Q: What does HSE06 hybrid DFT give for an In–Sn defect pair (In_Hf–Sn_Hf) in m-hafnium oxide (remark: shallow levels aren't counted)?
A: The lower limit of the stable charge-state range is -3 e.